1. Sc4SiN3 [P63/mmc]: Meep, on r²SCAN wire-grid extinction ratio at 365 nm 16.3 dB, wire-grid transmittance at 365 nm 67 %
2. Hf5Si3B [P6_3/mcm], gap: HSE06, wavelength: 365, period: 100, width: 30, height: 150: Meep, on PBEsol wire-grid extinction ratio at 365 nm 33.8 dB, wire-grid transmittance at 365 nm 65 %